[DFT (r2SCAN)] Li5Sr2Pd5 [Pmmm], interstitial C: E_bind (single C interstitial) = -1.92 eV, volume change on inserting one C atom = 22.4 Å3, ΔM_tot of the cell on adding one C atom = 0.00 Bohr magnetons